## orthorhombic PtInGa₂ (Cmcm, no. 63)
r²SCAN results
CIE 1976 lightness: 86
a*: -1
CIELAB b* (+ yellow, − blue): 3
C*ab: 3

## orthorhombic YMgGa₄ (Immm, no. 71)
r²SCAN results
CIE 1976 lightness: 83
a*: 0.00
CIELAB b* (+ yellow, − blue): 0.00
C*ab: 0.00

## tetragonal Sr₂MgAu₇ (P-4m2, no. 115)
r²SCAN results
CIE 1976 lightness: 79
a*: 2
CIELAB b* (+ yellow, − blue): 12
C*ab: 12

## BaCu2P2 (I4/mmm)
r²SCAN results
CIE 1976 lightness: 72
a*: 1
CIELAB b* (+ yellow, − blue): 1
C*ab: 2